First-principles data

Rb2NaAlSb2 (Ibam, #72) by r2SCAN+rVV10 → mean energy of the filled antimony 5p states measured from the valence band edge -1.34 eV
NpHBr2 (P63/mmc) by r2SCAN+rVV10 → mean energy of the filled bromine 4p states measured from the valence band edge -3.81 eV
NaSbBr2Cl4 (P42/m) by r2SCAN+rVV10 → mean energy of the filled chlorine 3p states measured from the valence band edge -1.70 eV
Ba2RhNpS6 (C2/m, #12) by r²SCAN → mean energy of the filled neptunium 5f states measured from the valence band edge -1.16 eV, S 3p orbital occupancy per atom 4.7, mean energy of the filled sulfur 3p states measured from the valence band edge -2.42 eV
RbNiPuBr6 (P-31c) by r2SCAN+U → mean energy of the filled plutonium 5f states measured from the valence band edge -0.60 eV, Br 4p orbital occupancy per atom 5.4, mean energy of the filled bromine 4p states measured from the valence band edge -2.07 eV
K2NaBiBr6 (P21/c, #14) by r2SCAN+rVV10 → mean energy of the filled bromine 4p states measured from the valence band edge -1.12 eV
Rb2BeGeSe4 (Fddd, #70) by r2SCAN+rVV10 → mean energy of the filled selenium 4p states measured from the valence band edge -1.85 eV
BaLa2ZnS5 (I4/mcm) by r²SCAN → mean energy of the filled zinc 3d states measured from the valence band edge -6.39 eV, S 3p orbital occupancy per atom 5.0, mean energy of the filled sulfur 3p states measured from the valence band edge -1.97 eV
FeIn2Te3Se (P1, #1) by r2SCAN+rVV10 → mean energy of the filled tellurium 5s states measured from the valence band edge -11.19 eV, Te 5p orbital occupancy per atom 4.4, mean energy of the filled tellurium 5p states measured from the valence band edge -2.59 eV, Se 4p orbital occupancy per atom 4.6, mean energy of the filled selenium 4p states measured from the valence band edge -3.10 eV
BaLaCuSe3 (Pnma, #62) by r2SCAN+rVV10 → mean energy of the filled copper 3d states measured from the valence band edge -1.56 eV, Se 4p orbital occupancy per atom 5.0, mean energy of the filled selenium 4p states measured from the valence band edge -2.32 eV